formula, symmetry, system, theory, LDA energy relative to the mixture of competing phases [meV atom⁻¹]
Co3Si5P, P-3m1, compare: mixture, LDA against the same mixture relaxed again, 36